Computed values

Within r2SCAN, Ir₂Ra₃H₁₂ in P3̄m1 is found to have a shortest Ir–H bond length of 1.66 Å and a shortest Ra–H bond length of 2.83 Å.